Simulation summary

crystal & space group & case & functional & remark & result \\
\hline
FrCoTiOF$_5$ & Imma & - & r2SCAN+U & - & V/N 16 A^3/atom \\
Ca3BiO6 & R-3 & neutral Ca-on-Bi antisite (site 1 of 2), 40-atom cell, from the pure elements & GGA-PBEsol & doubtful: two programs disagree under PBEsol & E$_f$ 2.3 eV \\
Pt$_3$GeS$_4$ & Pmm2 & in the Ni$_3$GeS$_4$ lattice & N12 & - & density of states N(E) averaged over approximately E$_F$ ± 0.2 eV 0.447 states/eV per atom \\
Ag$_4$MnGe$_2$S$_7$ & Cc & 300 K & r2SCAN meta-GGA & - & phonon frequency below which 50% of the heat is carried 20 cm-1; phonon frequency below which 90% of the heat is carried 102 cm-1 \\
K2NpHfO6 & Fm-3m & - & r2SCAN+U & - & maximum oxygen nuclear quadrupole resonance (NQR) frequency 0.572 MHz \\
filled skutterudite ThRu$_4$P$_{12}$ & - & hole-type charge carriers & HSE06 + spin-orbit coupling & - & Seebeck coefficient (1e+18 cm⁻³ doping, 300 K) 308 μV/K; Seebeck coefficient (1e+19 cm⁻³ doping, 300 K) 132 μV/K; Seebeck coefficient (1e+20 cm⁻³ doping, 300 K) 36 μV/K \\
NaInO$_2$ & R$\bar{3}$m & 300 K & r2SCAN meta-GGA & - & median speed of the phonons responsible for heat conduction along the easiest heat-flow direction 2.7 km s⁻¹; median relaxation time of heat-carrying phonons along the highest-κ direction 7.1 ps \\
HfTeSe$_4$ & P2/m & - & optB86b-vdW & - & sliding energy barrier 2.12 meV/Å^2; barrier height for layer gliding (at the higher-barrier gap where there are two) 2.12 meV/Å^2 \\
Mg3Zn8Sn & P3m1 & - & r2SCAN meta-GGA & - & Re(ε) at 633 nm -38; imaginary part of the dielectric constant at a wavelength of 633 nm 32 \\
Fe2Al3 & I4/mmm & - & r2SCAN meta-GGA & - & volume scaling exponent of the magnetic moment 4.22; bulk modulus (K) 123 GPa \\
Cu$_2$TeBr$_6$ & R$\bar{3}$ & uniaxial strain ∥ [1$\bar{1}$00]: -1.2% & rev-vdW-DF2 & - & V/N 28 A^3/atom \\
KAgZnCl$_5$ & C2/c & - & r2SCAN+rVV10 & - & m$_e$* (DOS) 1.6 m_0; electron effective density of states (Nc) at 300 K 5.1e+19 cm⁻³; E(next same-spin CB) − E(lowest CB) 4.68 eV; m$_h$ 1.4 m_0; effective hole mass for density of states calculations 3.3 m_0; valence band effective density of states N$_v$ at 300 K 1.5e+20 cm⁻³ \\
Ni$_2$SiO$_4$ spinel & - & 300 K & r2SCAN+U & - & median mean free path of heat-carrying phonons 120 nm; median group velocity of heat-carrying phonons 4.4 km s⁻¹; thermal-conductivity-weighted median phonon lifetime 26 ps \\
LaCuNb$_2$O$_7$Cl & Pbam & - & r2SCAN meta-GGA & - & E(VB) − E(VB−1) in the spin channel of the valence-band maximum 0.00 eV \\
Hf$_3$Pt$_2$CuZn$_3$ & P$\bar{6}$2m & - & r2SCAN meta-GGA & - & interband part of Im ε(ω) at a photon energy of 3 eV 13; interband part of Im ε(ω) at a photon energy of 5 eV 10 \\
Hg$_2$CdTe$_2$S & Cmc2$_1$ & n-type carriers & HSE06 + spin-orbit coupling & - & Seebeck coefficient (1e+18 cm⁻³ doping, 900 K) -238 μV/K; Seebeck coefficient (1e+19 cm⁻³ doping, 900 K) -127 μV/K \\
triclinic C₁₀H₁₂AgN₇O₃ & P-1 & - & r2SCAN+rVV10 shifted to the HSE06 gap & - & long-wavelength index of refraction 1.76; optical dielectric constant 3.11; refractive index n (λ = 589 nm) 1.80; Δn (long-wavelength limit) 0.133; birefringence at 589 nm 0.144; ν$_d$ 25 \\
EuCdPb & P6$_3$mc & - & r2SCAN meta-GGA & - & site-projected magnetic moment of Eu 6.91 Bohr magnetons; site-projected magnetic moment of Pb -0.04 Bohr magnetons \\
ZrIn2 & Pnma & - & r2SCAN meta-GGA & - & Zr 4d electron count per atom (filled states) 3.2; mean energy of the filled zirconium 4d states measured from the Fermi level -1.59 eV; In 5s electron count per atom (filled states) 1.1; mean energy of the filled indium 5s states measured from the Fermi level -5.73 eV; In 5p electron count per atom (filled states) 2.1; mean energy of the filled indium 5p states measured from the Fermi level -3.04 eV \\
hexagonal caesium magnesium bromide & P6₃/mmc & - & r2SCAN+rVV10 & - & square root of the c-axis mean-square displacement (MSD) of Cs at 298 K 0.210 angstrom; root mean square atomic displacement (Cs, ⊥ c, 298 K) 0.163 angstrom; square root of the c-axis mean-square displacement (MSD) of Mg at 298 K 0.133 angstrom; root mean square atomic displacement (Mg, ⊥ c, 298 K) 0.144 angstrom; square root of the c-axis mean-square displacement (MSD) of Br at 298 K 0.154 angstrom; root mean square atomic displacement (Br, ⊥ c, 298 K) 0.145 angstrom \\
NbMo$_2$O$_6$ & P4$_2$nm & - & r2SCAN+U shifted to the HSE06 gap & - & n$_o$(589 nm) 1.46; refractive index along the c axis at 589 nm 2.49 \\
Ti$_4$Ru$_5$Ga & P4/mmm & - & r2SCAN meta-GGA & - & K$_0$ 230 GPa \\
In$_4$Sb$_3$Se(103) slab & I$\bar{4}$2m & - & r2SCAN+rVV10 & - & WF 4.2 eV \\
Ra$_2$TiTaO$_6$ & I4/mmm & - & HSE06 hybrid DFT & - & calculated E$_{gap}$ 1.8 eV \\